When CdMgSSe (R3m) (-1.5% biaxial strain in the (0001) plane) is calculated with DFT-PBEsol (remark: without LO-TO splitting), the highest optical phonon frequency at Γ is 363 1/cm. We ran DFT-r2SCAN on CaBi2F8 (I4/mmm) and found that its E(VB) − E(VB−1) is 0.00 eV.